compound  space group  system  functional  remark  net magnetic moment μ [μ_B/atom]
Sm2RhCu  P21/m  -  r²SCAN  4f moments left out  0.00
tetragonal AgCo4  I4/m  +3% biaxial strain in the (001) plane  r²SCAN  -  1.47
Mn2Ni4Zn2C  I4/mmm  -  r²SCAN  -  0.00
orthorhombic Ti2CoPd5  Cmcm  -  PBEsol  -  0.09
tetragonal copper aluminum oxide  I-42d  -  r²SCAN  -  0.00
rhombohedral SrCu4As2  R-3m  -  r²SCAN  -  0.00
monoclinic Sc2V2O7  C2/m  -  LDA  -  0.18
orthorhombic Fe6Ni5Pt  Cmmm  -  r²SCAN  -  1.76
hexagonal lithium perrhenate  P63mc  -  r²SCAN  -  0.00
cobalt orthoborate kotoite  -  -  r2SCAN+U  -  0.27
Mn31AuN32  I4/mmm  -  r²SCAN  the magnetic order is undecided  0.07
orthorhombic La2Ni2Si  Immm  -  r²SCAN  -  0.00
cubic HfCo5  F-43m  -  HSE06  -  1.34
rhombohedral MnIrBr6  R-3  -  PBEsol  -  0.00
Zn3(OH)2Se2  Fdd2  -  r2SCAN+rVV10  -  0.00
orthorhombic MnRhNiIn  Pmmm  -  r²SCAN  -  1.21